| formula | space group | functional | result | experiment |
|---|---|---|---|---|
| VTi2Se4 | C2/m, no. 12 | r2SCAN | energy above the convex hull 0.0 meV atom⁻¹; cohesive energy per atom 4.74 eV/atom; volumetric mass density 5.49 g/cm3 | - |
| V2CoRb2O7 | P-421m, no. 113 | r2SCAN+U | energy above the convex hull 0.0 meV atom⁻¹; volumetric mass density 3.45 g/cm3 | - |
| CuAl2P4O14 | P21/c, no. 14 | r2SCAN | energy above the convex hull 0.0 meV atom⁻¹; cohesive energy per atom 5.57 eV/atom; volumetric mass density 3.10 g/cm3 | - |
| Ta4Ca3O12F2 | R-3m, no. 166 | r2SCAN | energy above the convex hull 21 meV atom⁻¹; cohesive energy per atom 6.93 eV/atom; volumetric mass density 6.30 g/cm3; heat of formation with spin-orbit effects included -3.404 eV/atom | - |
| K2EuSiSe5 | P21/c | r2SCAN+rVV10 | energy above the convex hull 21 meV atom⁻¹; cohesive energy per atom 3.79 eV/atom; volumetric mass density 4.33 g/cm3 | density = 4.236 g/cm³ (monoclinic, 171 K, calculated from X-ray cell) |
| BaLaSi4N7 | P63mc | r2SCAN | energy above the convex hull 88 meV atom⁻¹; cohesive energy per atom 5.84 eV/atom; volumetric mass density 4.84 g/cm3 | - |
| NaSb3F10 | P63, no. 173 | r2SCAN | energy above the convex hull 0.0 meV atom⁻¹; cohesive energy per atom 3.84 eV/atom; volumetric mass density 4.29 g/cm3; heat of formation with spin-orbit effects included -2.576 eV/atom | density = 4.23 g/cm³ (measured density) |
| NpGdBa2O6 | Fm-3m, no. 225 | r2SCAN+U | energy above the convex hull 3 meV atom⁻¹; volumetric mass density 7.50 g/cm3 | - |
| C4H5O4NS | P-1, no. 2 | r2SCAN+rVV10 | energy above the convex hull 266 meV atom⁻¹; cohesive energy per atom 4.63 eV/atom; volumetric mass density 1.87 g/cm3 | - |
| C4H4CuN3O3 | Pnma | r2SCAN+rVV10 | energy above the convex hull 481 meV atom⁻¹; cohesive energy per atom 4.61 eV/atom; volumetric mass density 2.27 g/cm3 | - |
| C18H14CuN8O8S2 | P-1, no. 2 | r2SCAN+rVV10 | energy above the convex hull 223 meV atom⁻¹; cohesive energy per atom 5.07 eV/atom; volumetric mass density 1.92 g/cm3 | - |
| Rb2Pu3ZrO12 | Cm | r2SCAN | energy above the convex hull 124 meV atom⁻¹; cohesive energy per atom 5.54 eV/atom; volumetric mass density 6.07 g/cm3; heat of formation with spin-orbit effects included -2.788 eV/atom | - |
| Ba2TiSe2S2 | I4/mmm | r2SCAN+rVV10 | energy above the convex hull 0.0 meV atom⁻¹; cohesive energy per atom 5.07 eV/atom; volumetric mass density 4.87 g/cm3 | - |
| TiZnCs2S4 | Fddd, no. 70 | r2SCAN+rVV10 | energy above the convex hull 0.0 meV atom⁻¹; cohesive energy per atom 4.05 eV/atom; volumetric mass density 3.47 g/cm3 | - |
| SrCaCu2H6 | C2/c | r2SCAN | energy above the convex hull 62 meV atom⁻¹; cohesive energy per atom 2.93 eV/atom; volumetric mass density 3.59 g/cm3 | - |
| ZnRu2N6H18Br7 | P21/m, no. 11 | r2SCAN+rVV10 | energy above the convex hull 28 meV atom⁻¹; cohesive energy per atom 3.38 eV/atom; volumetric mass density 3.38 g/cm3 | - |
| HgAtF | P-1 | r2SCAN+rVV10 | energy above the convex hull 21 meV atom⁻¹; volumetric mass density 8.16 g/cm3; heat of formation with spin-orbit effects included -0.883 eV/atom | - |
| W3NpK2O12 | R-3m, no. 166 | r2SCAN+U | energy above the convex hull 67 meV atom⁻¹; volumetric mass density 5.94 g/cm3 | - |
| Ta3S8Br6 | P-1, no. 2 | r2SCAN+rVV10 | energy above the convex hull 8 meV atom⁻¹; cohesive energy per atom 4.29 eV/atom; volumetric mass density 4.82 g/cm3; heat of formation with spin-orbit effects included -0.841 eV/atom | - |
| Li3TaO4 | Pmn21 | r2SCAN | energy above the convex hull 42 meV atom⁻¹; cohesive energy per atom 5.67 eV/atom; volumetric mass density 4.94 g/cm3; heat of formation with spin-orbit effects included -2.667 eV/atom | - |
| C8H8K2O8Zn | C2/c, no. 15 | r2SCAN+rVV10 | energy above the convex hull 89 meV atom⁻¹; cohesive energy per atom 4.90 eV/atom; volumetric mass density 2.11 g/cm3 | - |
| UNiCeO6 | P-31c, no. 163 | r2SCAN+U | energy above the convex hull 66 meV atom⁻¹; volumetric mass density 7.26 g/cm3 | - |
| C12H12Cl3N2Sb | P-1, no. 2 | r2SCAN+rVV10 | energy above the convex hull 190 meV atom⁻¹; cohesive energy per atom 4.75 eV/atom; volumetric mass density 1.95 g/cm3; heat of formation with spin-orbit effects included -0.183 eV/atom | - |
| CrCsP2TeS6 | C2, no. 5 | r2SCAN+rVV10 | energy above the convex hull 47 meV atom⁻¹; cohesive energy per atom 3.62 eV/atom; volumetric mass density 3.10 g/cm3; heat of formation with spin-orbit effects included -0.653 eV/atom | - |